DFT results

monoclinic TaAs2(100) on top of cubic YIr2(110) was studied in r2SCAN+rVV10, where its work of separation W_sep equals 3.55 J m-2, its minimum atom–atom distance between film and substrate equals 2.33 angstrom and its ΔΦ (TaAs2 relative to YIr2) equals 0.49 eV. Within r²SCAN, MgPd2Al (P4/mmm) is found to have an Im ε_inter at ħω = 0.5 eV of 43, an Im ε_inter at ħω = 0.75 eV of 19, an Im ε_inter at ħω = 1 eV of 9.2, an Im ε_inter at ħω = 1.25 eV of 5.1, an Im ε_inter at ħω = 1.5 eV of 3.1 and an Im ε_inter at ħω = 2 eV of 3.0. Within r²SCAN, V2FeNi (P4/mmm) is found to have a magnetic moment per atom of 0.42 μB per atom. Ca3In2P4 (Pnnm) (at 600 K) was studied in r²SCAN, where its phonon thermal conductivity (κ_ph) equals 0.93 W m⁻¹ K⁻¹, its isotopically pure κ_ph equals 0.93 W m⁻¹ K⁻¹, its lattice thermal conductivity of a polycrystal with 100 nm grains equals 0.79 W m⁻¹ K⁻¹, its lattice thermal diffusivity equals 0.55 mm²/s, its isochoric volumetric heat capacity equals 1.69 MJ/(m³ K) and its heat-capacity-weighted anharmonic phonon linewidth as a percentage of frequency equals 7.2.